First-principles data

A Co interstitial in molybdenum(VI) oxide-II was studied in r2SCAN+rVV10, against HSE06's band edges, where its distance of the deepest charge transition level from the closer band edge equals 1.47 eV, its donor transition level below the conduction band minimum equals 0.43 eV and its acceptor CTL w.r.t. VBM equals 2.85 eV.